| Formula | Space group | System | Functional | 3D migration barrier [eV] |
|---|---|---|---|---|
| Y2Hf2N3 | C2/m | N migration by the vacancy mechanism, path: the easiest that leads in all three directions | r2SCAN on a learned potential's paths | 3.52 |